First-principles data

Task: estimate the r2SCAN result for orthorhombic WN (space group Pnma).
Answer: DOS near EF (about ±0.2 eV) 0.372 states/eV per atom, G_VRH 216.4 GPa, VRH Young's modulus 543.4 GPa, energy relative to the WC-type phase -103.6 meV/atom, VRH Poisson's ratio 0.255 and longitudinal sound speed in the polycrystalline material 6.407 km/s
When WN (phase not stated) is measured, the Young's modulus is 390 GPa (single crystal).

Q: What does PBEsol give for trigonal Au4In3Sb3 (space group P3m1) (+1% biaxial strain parallel to (0001))?
A: The DOS near EF (about ±0.2 eV) is 0.370 states/eV per atom, the ΔE vs. the undeformed cell is 1.376 meV/atom and the mean in-plane stress σ∥ (positive = tensile) is 0.977 GPa.